Simulation summary

With r2SCAN+rVV10, we obtain for ordered Mg0.5Cd0.5Te [Cm, No. 8] a formation energy per atom of -0.77 eV per atom.